formula, space group, expt., theory, formation enthalpy [eV per atom]
monoclinic Ga4 Pt2 Sr3, C2/m, -, r2SCAN, -0.78
monoclinic Hf1 O4 Sn1, P2/c, -, r2SCAN, -2.84
tetragonal Ag1 Hf2 N1 Zr1, P4/mmm, -, LDA, -0.95
monoclinic Co2 Ge4 Tb3, C2/m, -, r2SCAN, -0.67
Au2HfIn, Fm-3m, -, r2SCAN, -0.44
monoclinic Cl6 O1 S8 Ti4, C2/c, -, r²SCAN+rVV10, -1.52
monoclinic F6 Mo1 Pu1, C2/m, -, r²SCAN+U, -3.41
XA-type Fe2CoSi, -, -, r2SCAN, -0.32
Mo3AlC2 MAX phase, -, -, HSE06, -0.04
tetragonal ordered Sn0.75Si0.25, I-42d, -, PBEsol, 0.11
cubic Ag1 Al1 Sc2, Fm-3m, -, r2SCAN, -0.37
rhombohedral Ge1 Ho1 Te3, R-3, -, r²SCAN+rVV10, -0.86
LuMnO3, P63cm, -, PBE0, -2.86
SrZn4Ge3, P4/mmm, -, HSE06, -0.23
monoclinic Mg2 N6 Nb3 Zr1, C2/m, -, r2SCAN, -1.39
monoclinic SiO2 (silicon(IV) oxide), C2/m, "SiO2 (phase not stated): formation enthalpy = -911 kJ/mol (298 K, crystalline)", r2SCAN, -3.00
cubic Mg2 Pd1 Sc1, F-43m, -, rev-vdW-DF2, -0.35
orthorhombic I2 Sb4 Sr1 Te6, C222_1, -, r2SCAN, -0.47
RuAl4, Cm, -, r2SCAN, -0.44
orthorhombic Ge1 Hf2 O8 Zr1, Cmmm, -, PBEsol, -3.08
tetragonal Br1 Cl5 Cs2 Ge1, I4mm, -, HSE06, -1.48
orthorhombic Mg2 Pb1 Se2 Te1, Immm, -, r2SCAN, -0.99
triclinic C4 F6 Hg1, P-1, -, HSE06+D3, -0.85
tetragonal Ge1 Ru5 Si2 Zr2, P4/mbm, -, r2SCAN, -0.73